Calculated properties

Within r²SCAN, YN6 [#176] is found to have a total magnetic moment per formula unit of 0.00 μB. Within r²SCAN, IrGe [#198] is found to have a total magnetic moment per formula unit of 0.00 μB. IrMoTi2 [#225] was studied in r²SCAN, where its total magnetic moment per formula unit equals 0.00 μB. ThLuAsTe2 [#63] was studied in r²SCAN, where its total magnetic moment per formula unit equals 0.00 μB. Cr2MnF8 [#121] was studied in r2SCAN+U, where its total magnetic moment per formula unit equals 11.0 μB. Within HSE06, Pd6PtCr [#123] (remark: other calculations of this phase find no net moment) is found to have a total magnetic moment per formula unit of 2.25 μB. ReSeS [#2] was studied in r2SCAN+rVV10, where its total magnetic moment per formula unit equals 0.00 μB. Within r²SCAN, monoclinic HfO2 [P21/c] is found to have a total magnetic moment per formula unit of 0.00 μB. CuAgNiCo [#25] was studied in rMS-RPBEl (remark: another spin order may be lower), where its total magnetic moment per formula unit equals 2.38 μB. Within r2SCAN+rVV10, GaGe2Bi [I-42d] is found to have a total magnetic moment per formula unit of 0.00 μB. Within r2SCAN+rVV10, FeSiO3 [#51] (remark: another spin order may be lower) is found to have a total magnetic moment per formula unit of 4.0 μB. Within r2SCAN+U, M'-LuTaO4 [P2/c] is found to have a total magnetic moment per formula unit of 0.00 μB. Within r2SCAN+rVV10, rocksalt BiY is found to have a total magnetic moment per formula unit of 0.00 μB. Ag4Lu [#87] was studied in r²SCAN, where its total magnetic moment per formula unit equals 0.00 μB. Within r²SCAN, ZnPt4 [#87] is found to have a total magnetic moment per formula unit of 0.00 μB. Ta2NiBa3O9 [#164] was studied in HSE06+D3 (remark: in its own antiferromagnetic order), where its total magnetic moment per formula unit equals 0.00 μB. Pt2Pd3K4Cs6C10 [#8] was studied in r²SCAN, where its total magnetic moment per formula unit equals 0.00 μB. α-PbO2-type GeO2 [#60] was studied in PBEsol, where its total magnetic moment per formula unit equals 0.00 μB. Within r2SCAN+U, CoZnO3 [#15] is found to have a total magnetic moment per formula unit of 0.00 μB. Within r²SCAN, SrCdSiS4 [Ama2] is found to have a total magnetic moment per formula unit of 0.00 μB.